| Formula | Space group | Method | Result |
|---|---|---|---|
| Cd1 Te2 Zn1 | P4̄m2 | PBE | unit cell volume 131.1 Å³; number of formula units Z 1 |
| O9 Sb2 Sr1 Ta2 | Fmm2 | r2SCAN | cell volume (56 atoms) 780.6 Å³; volume per atom 13.94 Å³ |
| Te1 Zr2 | P6₃/mmc | r2SCAN | volume of the conventional unit cell 147.4 Å³; number of formula units Z 2 |
| Hg3 S1 Se5 Zn3 | P3m1 | r2SCAN | unit cell volume (12 atoms) 306.4 Å³ |
| Ag2 As2 Ba1 | I4/mmm | r2SCAN | unit-cell volume (Z = 2) 235.5 Å³ |
| Bi1 K1 Se2 | Fd3̄m | r2SCAN+rVV10 | unit cell volume (Z = 16) 1900 Å³ |
| Bi1 O4 Ru1 | Pbcn | r2SCAN | unit cell volume (24 atoms) 325.7 Å³ |
| Al6 Cs5 F30 Li3 Ti1 | Cm | r2SCAN | cell volume (Z = 2) 1389 Å³ |
| Bi2ThO4Te | P4/mmm | r2SCAN | unit cell volume (8 atoms) 146.2 Å³; volume per atom 18.28 Å³ |
| Ga2 O5 Zn2 | Cmcm | HSE06 | unit-cell volume (72 atoms) 868.3 Å³ |
| Br8 Na2 Ti3 | R3̄m | r2SCAN+rVV10 | volume of the unit cell (hexagonal axes) 1071 Å³; number of atoms in the cell 39 |
| Ca3 Ge3 Tl2 | Pnma | r2SCAN | volume of the conventional unit cell 819.5 Å³; number of formula units Z 4; volume per atom 25.61 Å³ |
| Ag2 Ti3 | I4/mmm | HISS | cell volume 169.7 Å³; number of atoms in the cell 10; volume per atom 16.97 Å³ |
| Br6 Zn1 Zr1 | R3̄ | PET-OMat-S (machine-learned potential) | cell volume V (hexagonal axes) 712.4 Å³; number of formula units Z 3; volume per atom 29.68 Å³ |
| Al6 Cu1 La2 Zn1 | P4mm | r2SCAN | unit-cell volume 199.1 Å³; number of atoms in the cell 10 |
| B2 RuGa | Pm3̄m | revPBE | unit-cell volume (2 atoms) 28.14 Å³ |
| Au2 In1 Sn1 | P4/mmm | HSE12s | unit cell volume (4 atoms) 85.21 Å³ |
| Ga1 In4 Se2 Te3 | R3̄m | PBEsol | volume of the conventional unit cell (hexagonal axes, 30 atoms) 790.2 Å³ |
| Al1 Hf1 Ti1 | P3̄m1 | r2SCAN | unit-cell volume (6 atoms) 110.4 Å³; volume per atom 18.40 Å³ |
| C1 Si1 Sn2 | R3m | PBE | unit cell volume (hexagonal axes, Z = 3) 262.3 Å³; volume per atom 21.86 Å³ |
| Dy1 Ga1 Sn1 | Cmcm | r2SCAN | cell volume V 287.2 Å³; number of formula units Z 4 |
| PdSbF6 | Fm-3m | WC | conventional cell volume 581.9 Å³; number of formula units Z 4 |
| Ba3 O9 Ru1 Sn2 | P3̄m1 | SevenNet-l3i5 (machine-learned potential) | cell volume V 215.6 Å³; number of formula units Z 1; volume per atom 14.38 Å³ |
| Se8 Ta1 Zr3 | P2/m | rVV10 | cell volume 308.4 Å³; number of atoms in the cell 12 |